DFT results

Crystal, Space group, Functional, Result
Th₆BS₅, "C2/m, No. 12", r²SCAN, nearest neighbours (Th–B) 2.72 Å; nearest neighbours (Th–S) 2.87 Å
Tl₃AsSe₄, "Pnma, No. 62", r2SCAN+rVV10, nearest neighbours (As–Se) 2.33 Å; nearest neighbours (Tl–Se) 3.14 Å
Tl₂PaU₂S₆, "C2/m, No. 12", r2SCAN+rVV10, nearest neighbours (Pa–S) 2.74 Å; nearest neighbours (U–S) 2.79 Å; nearest neighbours (Tl–S) 3.21 Å
NiRh4CuGa2, P4/mmm, r²SCAN, nearest neighbours (Ni–Rh) 2.56 Å; nearest neighbours (Rh–Ga) 2.56 Å; nearest neighbours (Rh–Cu) 2.58 Å
Ag₃In₄, "P6/mmm, No. 191", r²SCAN, nearest neighbours (In–In) 2.75 Å; nearest neighbours (Ag–Ag) 2.82 Å; nearest neighbours (Ag–In) 3.14 Å
LaAu₉Sn₂, "R-3m, No. 166", r²SCAN, nearest neighbours (Au–Au) 2.79 Å; nearest neighbours (Au–Sn) 3.18 Å; nearest neighbours (La–Au) 3.25 Å
Ca₂C₃, "Fdd2, No. 43", r²SCAN, nearest neighbours (C–C) 1.33 Å; nearest neighbours (Ca–C) 2.50 Å
Ba₂SrYS₄, "P2/m, No. 10", r2SCAN+rVV10, nearest neighbours (Y–S) 2.82 Å; nearest neighbours (Sr–S) 2.96 Å; nearest neighbours (Ba–S) 3.10 Å
Y₂Ru₅Zn₅, "Pmmm, No. 47", r²SCAN, nearest neighbours (Ru–Ru) 2.51 Å; nearest neighbours (Ru–Zn) 2.55 Å; nearest neighbours (Zn–Zn) 2.60 Å; nearest neighbours (Y–Zn) 3.01 Å
SmIrSb, "Pnma, No. 62", r²SCAN, nearest neighbours (Ir–Sb) 2.68 Å; nearest neighbours (Sm–Ir) 3.04 Å
Ca₆PdPt₂, "Immm, No. 71", r²SCAN, nearest neighbours (Ca–Pt) 3.00 Å; nearest neighbours (Ca–Pd) 3.03 Å
Sc₆CP₂S₃, "C2/m, No. 12", r²SCAN, nearest neighbours (Sc–C) 2.31 Å; nearest neighbours (Sc–P) 2.57 Å; nearest neighbours (Sc–S) 2.58 Å